Within DFT (r2SCAN), CaNpF$_{6}$ (Pmn2$_{1}$, orthorhombic) is found to have a ρ$_{calc}$ of 6.37 g cm⁻³, a formation energy with respect to competing phases of -101 meV per atom and a cohesive energy of 5.59 eV/atom.
BaTaO2F3 (P21) was studied in r2SCAN+rVV10, where its ρ$_{calc}$ equals 6.66 g cm⁻³, its formation energy with respect to competing phases equals 41 meV per atom and its cohesive energy equals 6.37 eV/atom.